Computed values

ZrTa₄S₈ [P6₃/mmc] / r2SCAN meta-GGA / real part of the dielectric function at 633 nm 9.2 / imaginary part of the dielectric constant at a wavelength of 633 nm 9.9
YPtAl₄Ge₂ [R3̄m] / r2SCAN meta-GGA / real part of the dielectric function at 633 nm 13 / imaginary part of the dielectric constant at a wavelength of 633 nm 24